Computed values

compound  space group  system  method  result
C<sub>4</sub>H<sub>5</sub>N<sub>3</sub>O<sub>5</sub>  #2  under biaxial strain of +0.75% in the (001) plane  HSE06+D3  maximum distance from O to its first-shell neighbors 1.229 angstrom
C<sub>15</sub>H<sub>30</sub>InN<sub>3</sub>O<sub>3</sub>S<sub>3</sub>  #2  -  r²SCAN+D3(BJ)  maximum distance from O to its first-shell neighbors 1.277 angstrom
calcium ferrite-type CaAl2O4  Pnma  +3% biaxial strain in the (001) plane  DFT (r2SCAN)  maximum distance from O to its first-shell neighbors 2.065 angstrom; strain along the (001) plane normal -1.838 %